ZrNi₆Al (P4/mmm) by DFT (PBEsol) => volume of the unit cell 93.96 Å³, number of formula units Z 1, volume per atom 11.74 Å³
HgZnCdSe3 (Cc) by Stillinger-Weber (force field) => volume of the unit cell 626.2 Å³, number of atoms in the cell 24
Cd₆S₄SeTe (P3m1) by Stillinger-Weber (force field) => volume of the unit cell (Z = 1) 319.9 Å³
CaMg₄Pd₁₅ (P4/mmm) by DFT (r2SCAN) => volume of the unit cell 311.4 Å³, number of formula units Z 1
ZnSb₂Se (R3m) by HSE06+D3(BJ) => volume of the unit cell (hexagonal axes) 325.5 Å³, number of atoms in the cell 12
Pd₅Ni₂Si₂Ge₂ (P3m1) by DFT (r2SCAN) => volume of the unit cell 163.3 Å³, number of formula units Z 1
Zr₂AsN (P4/mmm) by DFT (PBEsol) => volume of the unit cell (4 atoms) 64.22 Å³
SrMg₂AuAg (Fmm2) by rVV10 => volume of the unit cell (Z = 4) 497.2 Å³, volume per atom 24.86 Å³
In2PAs (P3m1) by DFT (PBEsol) => volume of the unit cell 321.7 Å³, number of formula units Z 3
Ti₃ZnAl₃Si₂ (P6̄2m) by PET-OMat-S (machine-learned potential) => volume of the unit cell (9 atoms) 137.7 Å³
PrAlO3 (Pm-3m) by SevenNet-l3i5 (machine-learned potential) => volume of the unit cell (5 atoms) 54.41 Å³
ScHfSi (Pmc2₁) by DFT (r2SCAN) => volume of the unit cell 470.6 Å³, number of atoms in the cell 24
Sc₆Cu₄AlIn (I4/mmm) by hybrid DFT (HSE06) => volume of the unit cell 446.5 Å³, number of formula units Z 2, volume per atom 18.60 Å³
NiSi (I4/mmm) by DFT (r2SCAN) => volume of the unit cell 125.8 Å³, number of formula units Z 4
K4InBr5 (I4/m) by hybrid DFT (HSE06) => volume of the unit cell (20 atoms) 743.3 Å³, volume per atom 37.17 Å³
Zn₂SeO (P4̄m2) by PET-OMAD-S (machine-learned potential) => volume of the unit cell (4 atoms) 65.55 Å³, volume per atom 16.39 Å³
Ti2GeC MAX phase (P63/mmc) by optB88-vdW => volume of the unit cell (Z = 2) 107.2 Å³
HfCr₂Ni₉ (I4/mmm) by DFT (PBE) => volume of the unit cell 279.6 Å³, number of formula units Z 2
Y2AlS (Cmcm) by DFT (r2SCAN) => volume of the unit cell 369.6 Å³, number of formula units Z 4
Ta₆SeS (Pm3̄) by DFT (r2SCAN) => volume of the unit cell 134.3 Å³, number of formula units Z 1
CsAuAs4O6 (P6/mmm) by vdW-DF3-opt2 => volume of the unit cell 227.4 Å³, number of atoms in the cell 12, volume per atom 18.95 Å³
SnS₂ (Fd3̄m) by r2SCAN+rVV10 => volume of the unit cell (Z = 16) 1114 Å³, volume per atom 23.21 Å³
TlAuCl₂ (Pnma) by r2SCAN+rVV10 => volume of the unit cell (Z = 4) 427.4 Å³, volume per atom 26.71 Å³
Zn₅CdBe₂S₄Te₄ (Cm) by hybrid DFT (HSE06) => volume of the unit cell (32 atoms) 747.7 Å³
W₂CSi (P6̄m2) by DFT (r2SCAN) => volume of the unit cell (Z = 1) 50.19 Å³, volume per atom 12.55 Å³
NbBS (P-3m1) by r2SCAN+rVV10 => volume of the unit cell (Z = 2) 84.60 Å³
FeOBr (P2/c) by DFT (LDA) => volume of the unit cell 96.25 Å³, number of formula units Z 2
hcp Cd (P6₃/mmc) by PBE+D3 => volume of the unit cell 42.50 Å³, number of atoms in the cell 2, volume per atom 21.25 Å³
ZrWSe₂Te₂ (P3m1) by rVV10 => volume of the unit cell 156.0 Å³, number of atoms in the cell 6, volume per atom 25.99 Å³
CaYSe2 (P4/mmm) by PET-OMAD-S (machine-learned potential) => volume of the unit cell 94.83 Å³, number of atoms in the cell 4, volume per atom 23.71 Å³
AlCoRuNi (Pmmm) by DFT (PBEsol) => volume of the unit cell 47.87 Å³, number of atoms in the cell 4, volume per atom 11.97 Å³
LuGaO3 (R-3c) by MACE-MPA-0+D3(BJ) (machine-learned potential) => volume of the unit cell (hexagonal axes) 322.3 Å³, number of formula units Z 6